First-principles data

Task: estimate the r2SCAN result for Ni2As (Cmc21).
Answer: ε_2 at 3 eV excluding the intraband (Drude) term 9.8 and ε_2 at 5 eV excluding the intraband (Drude) term 8.9

Task: estimate the r2SCAN result for CaLa2IrO6 (C2/m).
Answer: V/N 13.7 Å3/atom